Simulation summary

Crystal & Space group & System & Theory & Remark & Result \\
\hline
L12 Cu$_3$Ag & - & (111)-oriented surface & RPBE & relaxed again to a volume 8% larger than its try's & adsorption energy of CO by RPBE -0.49 eV; adsorption energy of COOH by RPBE 0.01 eV; adsorption energy of CO less that of COOH by RPBE -0.50 eV \\
ordered ScGa$_{0.4}$Al$_{2.6}$ & P4/m, no. 83 & - & r²SCAN & - & formation energy -0.49 eV/atom \\
BaCuF$_4$ & Cmc2$_1$, no. 36 & (010)-oriented surface, F termination above F and Ba & r²SCAN & - & surface energy 0.37 J/m2 \\
V6AuSb & Pm-3 & - & r²SCAN & - & nearest neighbours (V–V) 2.45 Å; nearest neighbours (V–Au) 2.76 Å; nearest neighbours (V–Sb) 2.77 Å \\
ordered ZrS$_{1.75}$Se$_{0.25}$ & Cm, no. 8 & nanosheet, 1 ML & rVV10 & - & electron effective mass 0.50 m_e \\
SrRh$_4$Sn$_2$ & P4$_2$/mnm, no. 136 & - & r²SCAN & - & nearest neighbours (Rh–Rh) 2.64 Å; nearest neighbours (Rh–Sn) 2.67 Å; nearest neighbours (Sr–Sn) 3.15 Å \\
Ge$_2$Te$_3$ & R$\bar{3}$m, no. 166 & - & PBEsol+SOC & - & computed band gap 0.00 eV \\
YPt$_2$Al$_2$ & P4/nmm, no. 129 & - & r²SCAN & - & states at Fermi level with spin-orbit coupling 0.55 per eV per atom; cohesive energy with spin-orbit coupling 5.51 eV/atom \\